Computed values

r2SCAN+U gives the (100) surface plane of åkermanite-type Ba2CoGe2O7 (O-terminated, with Ba beneath, from the bulk band edges) a surface ionisation energy of 5.6 eV. HSE12s gives a (10-10)-oriented slab of Sc3Pt2 (~12 Å thick) a density of states within about 0.2 eV of the Fermi energy of 0.595 states/eV per atom. r2SCAN predicts that RbPb2P5O15 in Pc has a formation enthalpy of -2.2 eV atom⁻¹. HSE06 gives the Br vacancy (VBr) in KInBr3 in P-3 (6g site at (0.09, 0.39, 0.12)) a trap level Et − Ev (+/−) of 2.46 eV and a trap depth Ec − Et (+/−) of 0.86 eV. r2SCAN gives YNiSb in P63/mmc a 5p-projected electron count per Sb site in the occupied bands of 3.9 and a normalized first moment of the occupied Sb 5p projected density of states about EF of -3.59 eV. r2SCAN+U predicts that Li2MgVO4 in P2/m has an E_hull of 43 meV/atom and a D_calc of 3.61 g cm⁻³. r2SCAN+D3(BJ) predicts that YCuS2 in P-421m (remark: doubtful) has a hole effective mass mh* harmonically averaged over directions of 1.025 mₑ. HSE06 with r2SCAN's spin-orbit shift predicts that a bilayer with MoxW1−xS2 (x = 0.25) on top of HfSe2 has a calculated band gap of the bottom layer of 1.132 eV and a calculated band gap of the top layer of 2.048 eV.